First-principles data

Within PBE+D3(BJ), CuAlOSe (space group Pmm2, no. 25) is found to have a volume of the unit cell (4 atoms) of 73.76 Å³ and a volume per atom of 18.44 Å³. In₂AlAs₃ (space group P3m1, no. 156) was studied in PBEsol+D3(BJ), where its conventional cell volume equals 156.5 Å³ and its number of formula units Z equals 1. Within r2SCAN+rVV10, GeSb₆S₁₀ (space group R3̄m, no. 166) is found to have a volume of the unit cell (hexagonal axes, Z = 3) of 1211 Å³. Within r2SCAN+D3(BJ), ordered K₂.₅Li₀.₅Sb (space group R3̄m, no. 166) is found to have a volume of the unit cell (hexagonal axes) of 878.5 Å³, a number of atoms in the cell of 24 and a volume per atom of 36.60 Å³. FeVO₃ (space group P1̄, no. 2) was studied in r2SCAN+U, where its unit-cell volume equals 110.7 Å³ and its number of formula units Z equals 2. Within r2SCAN+U, CaMnO₂ (space group Pmmn, no. 59) is found to have a cell volume (8 atoms) of 98.40 Å³. RbF (space group Pm-3m) was studied in r2SCAN+rVV10, where its unit-cell volume (2 atoms) equals 37.42 Å³. Within rev-vdW-DF2, GeAs₂S₂Te₂ (space group R3m, no. 160) is found to have a volume of the conventional unit cell (hexagonal axes, Z = 3) of 499.2 Å³. Within r2SCAN, CdZrO₃ (cadmium zirconate) (space group Pnma, no. 62) is found to have a volume of the unit cell (20 atoms) of 252.6 Å³. Within r2SCAN+rVV10, Al(NO3)3·6H2O (space group C2/c) is found to have a unit-cell volume of 1110 Å³ and a number of formula units Z of 4. Within r2SCAN, SrAgAuGe (space group Cmcm, no. 63) is found to have a cell volume V of 373.0 Å³, a number of formula units Z of 4 and a volume per atom of 23.31 Å³. Within r2SCAN+rVV10, Sb₂Se₂Te (space group C2/m, no. 12) is found to have a cell volume V of 289.3 Å³ and a number of atoms in the cell of 10. BaNa₂GeSSe₃ (space group P1, no. 1) was studied in PET-OMAD-S (machine-learned potential), where its unit-cell volume (Z = 2) equals 404.5 Å³. TeCl (space group C2/m, no. 12) was studied in r2SCAN+rVV10, where its cell volume V (16 atoms) equals 469.6 Å³. TaCo₂ (space group Cmmm, no. 65) was studied in r2SCAN, where its unit-cell volume (Z = 4) equals 149.2 Å³ and its volume per atom equals 12.44 Å³. SrZrSb (space group I4/mmm) was studied in MACE-MPA-0 (machine-learned potential), where its conventional cell volume (Z = 4) equals 353.2 Å³ and its volume per atom equals 29.43 Å³. Within SCAN, YGaAl₆N₈ (space group C2/m, no. 12) is found to have a unit cell volume (32 atoms) of 298.5 Å³ and a volume per atom of 9.329 Å³. Within PBEsol, HfTaGaC (space group P3̄m1, no. 164) is found to have a volume of the unit cell (Z = 2) of 119.2 Å³. Within r2SCAN, La2RhGe (space group P21/m) is found to have a volume of the conventional unit cell (8 atoms) of 211.4 Å³. Within HSE06, BaVAsO₆ (space group P312, no. 149) is found to have a cell volume V of 122.6 Å³, a number of formula units Z of 1 and a volume per atom of 13.62 Å³. Ca8BiAsTe4Br2 (space group C222) was studied in HSE06, where its conventional cell volume equals 1002 Å³ and its number of formula units Z equals 2. Within PBE, KNi5TlS2 (space group P4/mmm) is found to have a unit-cell volume of 146.1 Å³, a number of atoms in the cell of 9 and a volume per atom of 16.23 Å³. Within r2SCAN, Ba6IrCu2 (space group Pnnm) is found to have a volume of the conventional unit cell of 824.4 Å³ and a number of formula units Z of 2. BaMgPt₂In (space group F222, no. 22) was studied in HISS+SOC, where its unit-cell volume equals 466.8 Å³ and its number of formula units Z equals 4. Within HSE06+D3(BJ), C6H3F3 (space group C2/c) is found to have a conventional cell volume (Z = 4) of 542.3 Å³. ThPt₂Ge₂ (space group P4/nmm, no. 129) was studied in r2SCAN+rVV10, where its volume of the conventional unit cell equals 188.5 Å³ and its number of formula units Z equals 2. NiPd12In3 (space group P4/mmm) was studied in r2SCAN, where its volume of the conventional unit cell equals 248.0 Å³ and its number of formula units Z equals 1. Sc5Mo2 (space group I4/mmm) was studied in r2SCAN, where its unit cell volume (14 atoms) equals 306.7 Å³. Au₃AgZn₂ (space group P4/mmm, no. 123) was studied in r2SCAN, where its unit cell volume (Z = 1) equals 97.32 Å³ and its volume per atom equals 16.22 Å³. Within HSE12, MnPt (platinum manganese) (space group P4/mmm, no. 123) is found to have a unit cell volume of 30.69 Å³, a number of formula units Z of 1 and a volume per atom of 15.34 Å³. NaLi2InP2 (space group P-3m1) was studied in PET-OMat-S+D3(BJ) (machine-learned potential), where its cell volume V (6 atoms) equals 98.39 Å³. ZnTe (zinc telluride) (space group P6₃/mmc, no. 194) was studied in PBE, where its volume of the unit cell (4 atoms) equals 96.88 Å³ and its volume per atom equals 24.22 Å³.